* Cu: vdW-DF-cx conventional cell volume (4 atoms) 45.53 Å³, volume per atom 11.38 Å³
* TaLi3Se3S (space group Cm, no. 8): N12 cell volume V 380.2 Å³, number of atoms in the cell 16, volume per atom 23.76 Å³
* Ti2C (space group P-3m1, no. 164): AM05 unit-cell volume (3 atoms) 38.90 Å³
* ScLa2InO6 (space group R3): GGA-PBE unit-cell volume (hexagonal axes) 428.6 Å³, number of atoms in the cell 30
* Fe7Ni (space group I4/mmm): r²SCAN volume of the unit cell (Z = 2) 186.1 Å³
* Al2B3Sb5 (space group R3m, no. 160): PET-OMat-S (machine-learned potential) cell volume (hexagonal axes, Z = 3) 682.3 Å³
* NbLi2PO6 (space group R3, no. 146): GGA-PBE cell volume V (hexagonal axes, Z = 3) 295.5 Å³
* VGaLi2O4 (space group I-4, no. 82): HSEsol conventional cell volume 172.9 Å³, number of atoms in the cell 16